Simulation summary

## Nd$_{4}$S$_{3}$Br$_{6}$ (C2/c, monoclinic)
r²SCAN+rVV10 results
largest phonon frequency in the Brillouin zone: 332 cm-1
highest Γ-point LO phonon wavenumber: 332 cm-1
average phonon frequency: 136 cm-1
Debye temperature θ$_{D}$ from the average phonon frequency: 262 K
widest gap in the phonon density of states: 19 cm-1
ZPVE: 25.4 meV per atom